WNi3 (space group Pm-3n) by EAM (force field) → cell volume V 99.35 Å³, number of atoms in the cell 8
In4P3As (space group Cm) by DFT (PBEsol) → cell volume V 417.5 Å³, number of formula units Z 2
ordered TaAs0.5P0.5 (space group Imm2) by MACE-MPA-0 (machine-learned potential) → cell volume V 132.0 Å³, number of atoms in the cell 8
In4C2Ge (space group R3m) by rev-vdW-DF2 → cell volume V (hexagonal axes) 437.2 Å³, number of atoms in the cell 21, volume per atom 20.82 Å³
CaIrSn (space group P4/nmm) by PET-OMat-S (machine-learned potential) → cell volume V 141.5 Å³, number of atoms in the cell 6, volume per atom 23.58 Å³
C12H28NiP2Se4 (space group P2_1/c) by rVV10 → cell volume V 991.9 Å³, number of formula units Z 2, volume per atom 10.55 Å³
SbB3N4 (space group Amm2) by PET-OMat-S (machine-learned potential) → cell volume V (Z = 2) 215.2 Å³
Ag2CdSnSSe3 (space group Cm) by r2SCAN meta-GGA → cell volume V 433.4 Å³, number of formula units Z 2, volume per atom 27.09 Å³